First-principles data

Formula, Space group, Functional, Result
alpha-quartz SiO2, No. 154, r²SCAN, cell volume V (9 atoms) 113.9 Å³
RbNaSe, No. 216, PBE+D3(BJ)+SOC, volume of the conventional unit cell (12 atoms) 412.6 Å³
simple cubic Ge, Pm-3m, PW91, unit cell volume (1 atom) 20.59 Å³
ordered Sn0.125Ge0.125Si0.75, No. 8, GFN1-xTB (tight binding), unit cell volume 371.9 Å³; number of atoms in the cell 16
PtNi4Al5, No. 123, HSE06, cell volume V 122.8 Å³; number of atoms in the cell 10
Cs2CoH4, No. 139, PBEsol, cell volume (14 atoms) 316.3 Å³; volume per atom 22.59 Å³
K2Si2O5, No. 199, r²SCAN, volume of the unit cell (36 atoms) 584.3 Å³; volume per atom 16.23 Å³
WRuCuNi, Pmmm, MACE-MPA-0 (machine-learned potential), conventional cell volume 52.24 Å³; number of formula units Z 1; volume per atom 13.06 Å³
ilmenite LiNbO3, -, optB88-vdW, "volume of the conventional unit cell (hexagonal axes, Z = 6) 339.4 Å³; volume per atom 11.31 Å³"
TlIn2AlS4, No. 15, r²SCAN, volume of the conventional unit cell (Z = 8) 1738 Å³
Sr2IrN2, I4/mmm, r²SCAN, volume of the unit cell (Z = 2) 191.0 Å³; volume per atom 19.10 Å³
Ba2Pt3HgSn4, No. 115, HSE06, unit-cell volume 250.3 Å³; number of atoms in the cell 10; volume per atom 25.03 Å³
ScPtPd2, No. 123, AM05, conventional cell volume (Z = 1) 61.23 Å³
Sr2YTaO6, P21/c, PBE0, unit cell volume (20 atoms) 280.6 Å³; volume per atom 14.03 Å³
Ag5Pb2O6, No. 164, r²SCAN, conventional cell volume 228.8 Å³; number of atoms in the cell 13; volume per atom 17.60 Å³
Cu2AgP2, No. 2, r²SCAN+rVV10, conventional cell volume (80 atoms) 1227 Å³